DFT results

SrInF6 (Fm-3m) | HSE06 | lowest zone-center optical phonon frequency (negative if imaginary) 32.93 cm⁻¹
InGa3O6 (Cm, No. 8) | r²SCAN | ΔEf -2.00 eV atom⁻¹
Ca2Co2GaC (Immm, No. 71) | r²SCAN | ρλ product along the least favorable axis 182 ×10⁻¹⁶ Ω m²
Sr2CaPbBr8 (P2/m, No. 10) | r²SCAN+rVV10 | principal component of the electric field gradient at the strontium site -1.23 ×10²¹ V/m² | asymmetry parameter η of the Sr EFG tensor 0.98 | magnitude of e²qQ/h at the Sr site 9.05 MHz | highest-frequency Sr NQR line 1.38 MHz | principal component of the electric field gradient at the calcium site 0.62 ×10²¹ V/m² | asymmetry parameter η of the Ca EFG tensor 0.96
CoNi (P4/nmm, No. 129), 4:4 superlattice | LDA (VWN) | net magnetization 1.08 μB per atom [lab value: Co0.5Ni0.5 (alloy, Fm-3m): saturation moment per atom 1.14 μB]
amorphous Y40O60 (at.%), Mo incorporated on the Y site, site-to-site average | HSE06 (remark: this method failed its lab check; a learned potential made the glass) | (+3/+2) level relative to the valence band maximum 2.04 eV | (+3/+2) level's depth below the conduction band minimum 3.16 eV | (+2/+1) level relative to the valence band maximum 2.75 eV | (+2/+1) level's depth below the conduction band minimum 2.44 eV | (+1/0) level relative to the valence band maximum 3.25 eV | (+1/0) level's depth below the conduction band minimum 1.95 eV
MgWRh2 (P4/mmm, No. 123), biaxially strained by +1.5% in the (100) plane | r²SCAN | lowest zone-center optical phonon frequency (negative if imaginary) 128.6 cm⁻¹
C6H11ClNO2Rh (P-1, No. 2) | r²SCAN+rVV10 | elastic stiffness C24 0.6 GPa | elastic stiffness C25 -0.2 GPa | elastic stiffness C26 -2.7 GPa | elastic stiffness C34 -2.2 GPa | elastic stiffness C35 -1.3 GPa | elastic stiffness C36 1.1 GPa
I4/mmm WSi2(101) on I-4 BPO4(100) | r²SCAN+rVV10 | smallest cross-interface atomic separation 2.57 Å | interface dipole potential step ΔV 0.550 eV
CdH2I2 (I4/mcm, No. 140) | r²SCAN+rVV10 | E_above_hull 23 meV per atom | cohesive energy (E_coh) 2.19 eV atom⁻¹ | ρ_calc 4.52 g cm⁻³ | formation energy per atom including spin-orbit coupling -0.397 eV atom⁻¹
BaAgGe (Pmma, No. 51) | r²SCAN | Ge–Ge nearest-neighbor distance 2.57 Å | closest Ag–Ge contact distance 2.65 Å | closest Ba–Ge contact distance 3.46 Å
Pm6TeO12 (R-3, No. 148) | r²SCAN (remark: 4f levels left out) | E_above_hull 0.0 meV per atom | ρ_calc 6.95 g cm⁻³ | formation energy per atom including spin-orbit coupling -3.250 eV atom⁻¹
Nb2Co2InBi (I-42d) | r²SCAN | B0 156 GPa
TiMnAl6 (P4/mmm) | r²SCAN | 3d-projected electron count per Ti site in the occupied bands 3.2 | titanium 3d band centre (filled states only, Fermi level at zero) -1.67 eV | 3d-projected electron count per Mn site in the occupied bands 5.9 | manganese 3d band centre (filled states only, Fermi level at zero) -2.30 eV | 3p-projected electron count per Al site in the occupied bands 2.2 | aluminum 3p band centre (filled states only, Fermi level at zero) -4.10 eV
Ba3OSe2 (C2/c, No. 15) | r²SCAN+rVV10 | E_above_hull 71 meV per atom | cohesive energy (E_coh) 4.96 eV atom⁻¹ | ρ_calc 5.00 g cm⁻³
Rb2PBr5 (I4mm, No. 107) | r²SCAN+rVV10 | hole effective mass mh* in the (001) plane 1.2 m_0